Calculated properties

[r²SCAN] amorphous Mg54Ti21Fe18Ni7 (remark: a learned potential made the glass; the alloy has partly unmixed): harmonic heat capacity (500 K) = 0.650 J/(g K), harmonic heat capacity (600 K) = 0.655 J/(g K)
[r²SCAN] rhombohedral K2PaU3O12 (R-3m): site moments (U) = 0.30 μB
[r²SCAN] monoclinic Sc5ZrC4 (C2/m): elastic constant (C46) = -4.9 GPa
[r²SCAN] CaHN (I4mm): mean electronic relative permittivity = 4.185, long-wavelength refractive index (mean over directions) = 2.046, birefringence (extraordinary less ordinary index) = -0.036
[r²SCAN] Mn2Ni9Sn (P4/mmm): site moments (Mn) = 3.55 μB
[r2SCAN+rVV10] Y4S3 (R-3m): plasma frequency = 2.53 eV, rms Fermi velocity = 4.01 ×10⁵ m/s, resistivity times mean free path = 32.3 ×10⁻¹⁶ Ω m², lowest plasma frequency = 1.93 eV, highest plasma frequency = 2.78 eV, resistivity times mean free path along best axis = 27.1 ×10⁻¹⁶ Ω m²
[GGA-PBEsol] rhombohedral Pb3SnS3Se (R3m): lowest optical phonon at the zone centre (negative if imaginary) = 29.63 cm⁻¹
[r²SCAN] ZrTi2N4 (Cmcm), neutral N vacancy, N-rich: defect formation energy = 0.90 eV
[r²SCAN] monoclinic Y3PdSi3 (C2/m): volume = 20.5 Å³ per atom
[r2SCAN+U] monoclinic Bi4Al7CrO18 (P2): bulk modulus = 119 GPa
[r²SCAN] tetragonal NbRhIrGa (I-4m2), Ir-193 Moessbauer spectrometry: isomer shift against Ir metal (Ir) = 0.28 mm/s
[r²SCAN] cubic Mg2NiSn (F-43m): density = 5.44 g/cm³, energy above competing phases = 217 meV/atom, cohesive energy = 2.86 eV/atom, states at Fermi level = 0.33 per eV per atom
[r²SCAN] tetragonal Ni2PdSi2 (P4/mbm): bulk modulus = 203 GPa
[r2SCAN+rVV10 with HSE06 band edges] Si(110) [Fd-3m] deposited on AgAlS2(110) [I-42d]: valence offset (film less substrate) = 1.73 eV, conduction offset (film less substrate) = -0.344 eV
[PET-OMat-S (machine-learned potential)] monoclinic Sc4Te3S4 (C2/m) (remark: without LO-TO splitting): top optical phonon = 319 cm⁻¹
[r²SCAN] tetragonal Ca2NiCu3Ge4 (P-4m2): electrons per atom (filled shells, Ni 3d) = 8.9, band centre from the Fermi level (filled shells, Ni 3d) = -1.91 eV, electrons per atom (filled shells, Cu 3d) = 9.7, band centre from the Fermi level (filled shells, Cu 3d) = -3.61 eV, electrons per atom (filled shells, Ge 4s) = 1.6, band centre from the Fermi level (filled shells, Ge 4s) = -8.75 eV